Computed values

[HSEsol] AgHf4Rh [P4/mmm]: D(E) averaged from about 0.4 eV below to about 0.4 eV above EF = 0.433 states/eV per atom
[DFT (r2SCAN)] Mg3Rh5 [Cmmm]: rhodium 4d density of states at the Fermi energy per eV per rhodium atom = 1.34
[DFT (r2SCAN)] AgAu4Pd3 [C2/m]: intensity reflection coefficient at 450 nm = 53 %, intensity reflection coefficient at 550 nm = 58 %, intensity reflection coefficient at 633 nm = 61 %, intensity reflection coefficient at 650 nm = 62 %
[MACE-MPA-0 (machine-learned potential)] TaTiCN [Imm2]: shear modulus (VRH average) = 100.2 GPa, Hill Young's modulus EH = 270.5 GPa, ν (Hill average) = 0.349, speed of sound (longitudinal, polycrystalline) = 6.635 km s⁻¹, polycrystalline transverse sound velocity = 3.194 km s⁻¹, elastic-constant Debye temperature TD = 484.1 K